With r2SCAN+rVV10, harmonic, at constant volume, we obtain for AgInSe<sub>2</sub> (silver indium selenide) [R3m] (element: Ag) a C<sub>v</sub> (r2SCAN, harmonic, T = 298 K) of 96.8 J/(mol K).
Calculations on CuSbS [Pmn21] with r2SCAN, harmonic, at constant volume yield a C<sub>v</sub> (r2SCAN, harmonic, T = 298 K) of 71.1 J/(mol K).
With r2SCAN, harmonic, at constant volume, we obtain for LaPd<sub>3</sub>Se<sub>4</sub> (lanthanum palladium selenide) [Pm-3n] a C<sub>v</sub> (r2SCAN, harmonic, T = 298 K) of 191.2 J/(mol K).
With r2SCAN+rVV10, harmonic, at constant volume, we obtain for BaAlGe [P-6m2] a C<sub>v</sub> (r2SCAN, harmonic, T = 298 K) of 70.5 J/(mol K).
Calculations on pyrite-type zinc diselenide (ZnSe2) [Pa-3] with r2SCAN, harmonic, at constant volume yield a C<sub>v</sub> (r2SCAN, harmonic, T = 298 K) of 71.7 J/(mol K).
Calculations on Bi<sub>3</sub>InS<sub>6</sub> (bismuth indium sulfide) [P2<sub>1</sub>/m] with r2SCAN+rVV10, harmonic, at constant volume yield a C<sub>v</sub> (r2SCAN, harmonic, T = 298 K) of 234 J/(mol K).
Calculations on CuCd<sub>2</sub>InS<sub>4</sub> (copper cadmium indium sulfide) [I-42m] with r2SCAN+rVV10, harmonic, at constant volume yield a C<sub>v</sub> (r2SCAN, harmonic, T = 298 K) of 183.2 J/(mol K).
With r2SCAN, harmonic, at constant volume, we obtain for MgZn<sub>7</sub>Se<sub>8</sub> (magnesium zinc selenide) [F-43m] a C<sub>v</sub> (r2SCAN, harmonic, T = 298 K) of 376 J/(mol K).
Calculations on PdSO4 [C2/c] with r2SCAN, harmonic, at constant volume yield a C<sub>v</sub> (r2SCAN, harmonic, T = 298 K) of 96.6 J/(mol K).
With r2SCAN+rVV10, harmonic, at constant volume, we obtain for CsCuO (cesium copper oxide) [Cmcm] a C<sub>v</sub> (r2SCAN, harmonic, T = 298 K) of 65.7 J/(mol K).
Calculations on In<sub>4</sub>Te<sub>5</sub> (indium telluride) [P-3m1] with r2SCAN+rVV10, harmonic, at constant volume yield a C<sub>v</sub> (r2SCAN, harmonic, T = 298 K) of 220.5 J/(mol K).
Calculations on HgSn<sub>3</sub>SbAs [P2<sub>1</sub>/m] with r2SCAN+rVV10, harmonic, at constant volume yield a C<sub>v</sub> (r2SCAN, harmonic, T = 298 K) of 147.0 J/(mol K).
With r2SCAN, harmonic, at constant volume, we obtain for Ni<sub>2</sub>BeSi (nickel beryllium silicide) [Fm-3m] a C<sub>v</sub> (r2SCAN, harmonic, T = 298 K) of 84.8 J/(mol K).
With r2SCAN, harmonic, at constant volume, we obtain for intermetallic TaSn<sub>2</sub> [Fddd] a C<sub>v</sub> (r2SCAN, harmonic, T = 298 K) of 72.6 J/(mol K).
Calculations on Ga<sub>2</sub>AlN<sub>3</sub> (gallium aluminum nitride) [Cmc2<sub>1</sub>] with r2SCAN, harmonic, at constant volume yield a C<sub>v</sub> (r2SCAN, harmonic, T = 298 K) of 99.6 J/(mol K).
With r2SCAN, harmonic, at constant volume, we obtain for anduoite (ruthenium diarsenide) (RuAs2) a C<sub>v</sub> (r2SCAN, harmonic, T = 298 K) of 68.4 J/(mol K).